Calculated properties

Calculations on Cl substituting for O neighboring a vacancy on the O sublattice in sapphire (Al$_{2}$O$_{3}$) with PBE0 yield a binding energy E$_{b}$ (positive means attraction) for (Cl$_\text{O}$–V$_\text{O}$)$^{+3}$ from Cl$_\text{O}^{+1}$ + V$_\text{O}^{+2}$ of -0.35 eV, a binding energy E$_{b}$ (positive means attraction) for (Cl$_\text{O}$–V$_\text{O}$)$^{+2}$ from Cl$_\text{O}^{+1}$ + V$_\text{O}^{+1}$ of -0.21 eV, a binding energy E$_{b}$ (positive means attraction) for (Cl$_\text{O}$–V$_\text{O}$)$^{+1}$ from Cl$_\text{O}^{+1}$ + V$_\text{O}^{0}$ of 0.29 eV and a binding energy E$_{b}$ (positive means attraction) for (Cl$_\text{O}$–V$_\text{O}$)$^{0}$ from Cl$_\text{O}^{+1}$ + V$_\text{O}^{-1}$ of 1.56 eV.
With r2SCAN+rVV10, we obtain for C10H11Br2CuNO5S [P-1] an energy above the convex hull of 284 meV per atom, an E$_{coh}$ per atom of 4.59 eV atom⁻¹ and a D$_{calc}$ of 2.41 g/cc.
With r2SCAN + SOC, we obtain for Ba3Ge2B6O16 [P-1] a hole-band spin splitting of 0.00 meV, a VB spin-splitting coefficient α of 0.00 eV Å, a conduction-band spin splitting of 0.00 meV and a conduction band spin splitting parameter α$_{c}$ of 0.00 eV Å.
With r2SCAN + SOC, we obtain for electrons in Sr3SbBO3 [P63/mmc] a Seebeck coefficient (1e+18 cm⁻³ doping, 900 K) of -740 μV K⁻¹, a Seebeck coefficient (1e+19 cm⁻³ doping, 900 K) of -542 μV K⁻¹, a Seebeck coefficient (1e+20 cm⁻³ doping, 900 K) of -346 μV K⁻¹ and a Seebeck coefficient (1e+21 cm⁻³ doping, 900 K) of -163 μV K⁻¹.